Calculated properties

Within r2SCAN, Ti3MnNi2Ga3 [P-62m] is found to have a formation energy per atom of -0.37 eV atom⁻¹.
Within r2SCAN, PrCu2Si2 [I4/mmm] is found to have a density of 6.49 g/cc, an energy relative to competing phases of -71 meV/atom and a density of states at the Fermi energy of 0.24 per eV per atom.
Within r2SCAN, NbPd8Zn2 [C2/m] is found to have an ε2 at 3 eV excluding the intraband (Drude) term of 16 and an ε2 at 5 eV excluding the intraband (Drude) term of 5.8.
Migration of the Ti interstitial in gallium oxide (Ga2O3) (β-phase, +2 charge state) was studied in r2SCAN (remark: In r2SCAN a form with the displaced host atom further from the guest, or the host further rearranged, lies up to 0.2 eV below the lowest compact form; In r2SCAN, at the highest saddle, a mostly filled level lies 0.21 eV above the host's conduction edge, so with that method's gap the defect may not hold this charge there; The program warned of excitonic_instability at the lowest form or on the highest hop, so an electronic state may not be the lowest; At the highest saddle the closed shell isn't the lowest electronic state; this method missed its lab check), where its Em along [0 0 1] equals 1.23 eV.
Within r²SCAN+U, defect antifluorite Li6CoO4 is found to have an ab-plane hole mass of 5.2 m_0 and a mh* along c of 7.5 m_0.
Tl2SCl6 [Immm] (on the lattice of K2SCl6) was studied in HISS, where its computed minimum direct band gap equals 3.424 eV.
Mg3WO6 [R-3] (temperature: 300) was studied in Boltzmann equation in PET-OMat, on a structure that the potential relaxed and DFT didn't, where its coherence (tunnelling) conductivity normalised to total κL at 300 K (BTE, MLIP force constants) equals 21.76 %, its four-phonon scattering fraction for heat-carrying phonons at 300 K (BTE, MLIP) equals 6.7 %, its MLIP-BTE mean free path Λ50 at 50% thermal conductivity accumulation at 300 K equals 17.6 nm, its κph(300 K) along a from Boltzmann transport with a machine-learned force field equals 3.34 W/(m K), its lattice thermal conductivity along the b axis at 300 K from the Boltzmann transport equation with a machine-learning potential equals 3.34 W/(m K) and its c-axis κ_lat at 300 K from Boltzmann transport with a machine-learned force field equals 3.19 W/(m K).
Within r²SCAN+rVV10, NH4BH4 [Pma2] is found to have an E_hull of 67 meV/atom, an atomization energy per atom of 3.20 eV atom⁻¹ and a density of 0.82 g/cc.